Formula & Symmetry & Case & Method & Remark & Result \\
\hline
C15H10CdO6 & No. 13 & - & r²SCAN+rVV10 & - & density 2.16 g/cm^3 \\
TlF3 (thallium trifluoride) & No. 62 & T = 300 K & DFT-r2SCAN & - & frequency below which phonons contribute 50% of κL in 100 nm grains 57 cm⁻¹; frequency below which phonons contribute 90% of κL in 100 nm grains 240 cm⁻¹ \\
MgLiCuSnS4 & No. 82 & - & TPSSh & doubtful: the cell isn't fully relaxed & calculated bandgap energy 1.86 eV \\
HfZrSe4 & No. 12 & - & r²SCAN+rVV10 & - & effective hole mass for density of states calculations 0.94 m₀; effective density of states in the valence band at 300 K 2.3e+19 cm^-3; VB1–VB2 splitting 0.00 eV \\